Calculated properties

According to r2SCAN, AgFrN2O6 (C2/m) has a ΔE(VB1–VB2) of 0.00 eV.

At the r2SCAN level, Ba4O26Ti11 (P1) shows a ΔE(VB1–VB2) of 0.01 eV.